Calculated properties

Q: What does HSE06 give for HfZr2Pt4Bi4 (space group I-42m, tetragonal)?
A: The cell volume V (Z = 2) is 533.2 Å³.

Task: estimate the r2SCAN+rVV10 result for UTaC2 (space group R-3m).
Answer: cell volume V (hexagonal axes, 12 atoms) 154.0 Å³

Task: estimate the r2SCAN result for Ti3InH (space group Pm-3m, cubic).
Answer: cell volume V 72.15 Å³ and number of atoms in the cell 5

Task: estimate the MACE-MPA-0 (machine-learned potential) result for L12 AuCu3.
Answer: cell volume V (4 atoms) 54.39 Å³ and volume per atom 13.60 Å³

Q: What does HSE06 give for Y2SnC (space group P63/mmc)?
A: The cell volume V (Z = 2) is 178.9 Å³ and the volume per atom is 22.36 Å³.

Task: estimate the r2SCAN+U result for CoFe3O6 (space group P1, triclinic).
Answer: cell volume V 216.6 Å³ and number of atoms in the cell 20

Task: estimate the r2SCAN+rVV10 result for Ba3Zn (space group Cmcm, orthorhombic).
Answer: cell volume V (16 atoms) 769.0 Å³

Q: What does rVV10 give for ZrPt2Se5Te (space group Cm)?
A: The cell volume V (Z = 2) is 450.6 Å³.

Q: What does PET-MAD-S 1.6 (machine-learned potential) give for TaVO5 (space group I4mm, tetragonal)?
A: The cell volume V (14 atoms) is 236.7 Å³ and the volume per atom is 16.91 Å³.

Q: What does r2SCAN give for La2O2ClI (space group P4mm, tetragonal)?
A: The cell volume V is 139.6 Å³ and the number of atoms in the cell is 6.

Task: estimate the HSE06 result for chalcopyrite InAlAs2 (space group I-42d).
Answer: cell volume V (16 atoms) 406.9 Å³

Task: estimate the r2SCAN result for GaAlNAs (space group P-4m2, tetragonal).
Answer: cell volume V (8 atoms) 128.2 Å³

Task: estimate the r2SCAN+rVV10 result for Tl2Cu2SnTe4 (space group Ibam, orthorhombic).
Answer: cell volume V (Z = 4) 1066 Å³

Q: What does r2SCAN give for Ag(OH)F (space group P2_12_12_1, orthorhombic)?
A: The cell volume V (16 atoms) is 174.2 Å³ and the volume per atom is 10.89 Å³.

Task: estimate the rVV10 result for TiPdS4 (space group P2/m).
Answer: cell volume V 116.3 Å³ and number of atoms in the cell 6

Task: estimate the PBEsol result for TiNbC2 (space group R-3m, rhombohedral).
Answer: cell volume V (hexagonal axes, 12 atoms) 125.6 Å³